Calculated properties

- Fm-3m Al(100)/I-42m Cu2CdSnTe4(001) interface: r2SCAN+rVV10 with HSE06 band edges (remark: this method failed a lab check: a barrier's change between two metals on one substrate) φBn 0.07 eV, φBp 0.44 eV
- Hf3Si2 on Si(111), with segregated Pt: r2SCAN with HSE06 band edges (remark: this method failed its lab check) φBn 0.48 eV, φBp 0.64 eV
- Ni2B on InP(110): r2SCAN with HSE06 band edges (remark: this method failed its lab check) φBn 0.25 eV, φBp 1.09 eV
- Ge(110) contacted by NbPd3: r2SCAN with HSE06 band edges (remark: this method failed its lab check) φBn 0.52 eV, φBp 0.13 eV